{"formula": "SbAlO₃", "sg": "R3m", "xc": "LDA", "cell volume V (hexagonal axes, Z = 3) [Å³]": 163.9}
{"formula": "VNbO5", "sg": "P4/nmm", "xc": "r2SCAN+D3(BJ)", "cell volume V (Z = 2) [Å³]": 183.2}